Computed values

- Rh₃InSnSe₂ [R3̄m]: r2SCAN + spin-orbit coupling (remark: The undoped crystal's own electrons and holes change the coefficient by 10 μV/K or more up to 10²⁰ per cm³ at 300 K, up to 10²¹ at 600 K and up to 10²¹ at 900 K, and the second set's often at heavier doping and lower temperature too. Those values, of which some even have their sign reversed, hang on the overlap, and on giving electrons and holes the same relaxation time. r2SCAN can close a real gap. HSE06 gives these bands no gap) undoped Seebeck coefficient at room temperature in the density-of-states scattering model 30 uV/K, undoped Seebeck coefficient at 600 K in the density-of-states scattering model 54 uV/K, undoped Seebeck coefficient at 900 K in the density-of-states scattering model 50 uV/K
- C₁₄H₁₄BrNO [P1̄]: r2SCAN+rVV10 shifted to the HSE06 gap long-wavelength index of refraction 1.96, ε_inf 3.82, refractive index at a wavelength of 589 nm 2.11, Δn(λ → ∞) 0.719, optical birefringence at 589 nm 0.935, Abbe's number 6.1